r²SCAN-L gives tetragonal NiIr in I4$_{1}$/amd a unit cell volume of 101.2 Å³, a number of formula units Z of 4 and a volume per atom of 12.65 Å³. optB86b-vdW gives A15 PdTi$_{3}$ a unit cell volume of 126.5 Å³ and a number of atoms in the cell of 8. LDA gives rhombohedral MgSiN$_{2}$ (magnesium silicon nitride) in R3m a volume of the conventional unit cell (hexagonal axes, 12 atoms) of 126.6 Å³. r2SCAN gives rhombohedral PtIr$_{4}$B$_{2}$ in R$\bar{3}$m a unit cell volume (hexagonal axes) of 259.1 Å³ and a number of atoms in the cell of 21. HSE06 predicts that trigonal ZnNbHfC in P$\bar{3}$m1 has a cell volume (8 atoms) of 124.9 Å³. r²SCAN+U gives monoclinic V$_{2}$RuO$_{5}$ in P2/c a unit-cell volume of 333.4 Å³, a number of formula units Z of 4 and a volume per atom of 10.42 Å³. r2SCAN predicts that monoclinic In$_{2}$Nb$_{6}$Ti in C2/m has a unit-cell volume of 336.6 Å³ and a number of formula units Z of 2. PET-MAD-S 1.6 (machine-learned potential) predicts that rhombohedral ordered BaS$_{0.5}$Se$_{0.5}$ in R3m has a volume of the conventional unit cell (hexagonal axes) of 415.4 Å³, a number of atoms in the cell of 12 and a volume per atom of 34.61 Å³. PET-OMAD-S (machine-learned potential) gives MoSiO4 in Cmmm a cell volume of 111.7 Å³ and a number of atoms in the cell of 12. PBE predicts that tetragonal MoZrTe$_{8}$ in P422 has a unit cell volume (10 atoms) of 303.0 Å³. r2SCAN gives rhombohedral Ir$_{2}$Fe$_{6}$ThBaSb$_{24}$ in R$\bar{3}$ a volume of the unit cell (hexagonal axes) of 2334 Å³, a number of atoms in the cell of 102 and a volume per atom of 22.88 Å³. r2SCAN gives orthorhombic Pb$_{3}$Si$_{5}$ in C222 a unit cell volume of 353.8 Å³ and a number of atoms in the cell of 16. HSE06 predicts that triclinic CuNiRuTa in P$\bar{1}$ has a volume of the conventional unit cell of 52.65 Å³, a number of formula units Z of 1 and a volume per atom of 13.16 Å³. HSE06 gives orthorhombic ZnCd$_{5}$S$_{4}$Te$_{2}$ in Pmm2 a unit cell volume (Z = 1) of 329.8 Å³ and a volume per atom of 27.48 Å³. PBEsol gives tetragonal AlP (aluminum phosphide) in P4$_{2}$/mnm a conventional cell volume of 171.5 Å³ and a number of formula units Z of 4. bond-order (force field) gives ZnTe (zinc telluride) a volume of the conventional unit cell (Z = 4) of 219.1 Å³ and a volume per atom of 27.39 Å³. r²SCAN+rVV10 predicts that orthorhombic PdRb$_{2}$Te$_{2}$ in Immm has a unit cell volume (10 atoms) of 345.6 Å³ and a volume per atom of 34.56 Å³. LAK gives cubic CuPd$_{7}$ in Fm$\bar{3}$m a unit cell volume of 507.9 Å³, a number of atoms in the cell of 32 and a volume per atom of 15.87 Å³. HSE06 predicts that monoclinic HgAg$_{2}$Li$_{2}$Hf in Cm has a cell volume V of 218.7 Å³, a number of formula units Z of 2 and a volume per atom of 18.22 Å³. PET-OMAD-S (machine-learned potential) predicts that Ga2PAs in Pmn21 has a unit cell volume of 170.8 Å³ and a number of atoms in the cell of 8. vdW-DF-cx predicts that orthorhombic Ga$_{2}$EuSe$_{4}$ in Fddd has a unit cell volume of 5696 Å³, a number of formula units Z of 32 and a volume per atom of 25.43 Å³. PBEsol predicts that monoclinic ZnMgGe$_{2}$O$_{6}$ in C2/c has a unit-cell volume of 442.4 Å³ and a number of atoms in the cell of 40. r2SCAN predicts that Sr2PdGa3Ge4 in P-4m2 has a unit cell volume (10 atoms) of 210.1 Å³. BEEF-vdW predicts that rhombohedral W$_{2}$V$_{3}$ in R$\bar{3}$m has a volume of the conventional unit cell (hexagonal axes) of 217.8 Å³, a number of formula units Z of 3 and a volume per atom of 14.52 Å³. PBE gives monoclinic PdNiSi$_{2}$ in P2$_{1}$/m a volume of the conventional unit cell (8 atoms) of 109.5 Å³. r2SCAN predicts that Ca7H12Cl2 in P-6 has a unit cell volume (Z = 1) of 274.1 Å³ and a volume per atom of 13.05 Å³. PBEsol gives Hf2S in P-3m1 a unit cell volume (Z = 1) of 56.37 Å³. PBEsol predicts that rock-salt HfC in Fm-3m has a unit-cell volume (8 atoms) of 97.98 Å³. PET-OMat-S (machine-learned potential) predicts that tetragonal NbWSi$_{4}$ in P4/nmm has a cell volume (Z = 2) of 170.9 Å³. r²SCAN0 gives triclinic MoIn$_{8}$Mg$_{7}$F$_{40}$ in P$\bar{1}$ a cell volume V (56 atoms) of 737.0 Å³. r2SCAN predicts that trigonal Ga$_{2}$Cu$_{3}$NiHf$_{2}$ in P3m1 has a conventional cell volume of 117.3 Å³ and a number of atoms in the cell of 8. r2SCAN predicts that tetragonal Ir$_{2}$NiV in P4/mmm has a unit cell volume (Z = 1) of 51.80 Å³ and a volume per atom of 12.95 Å³.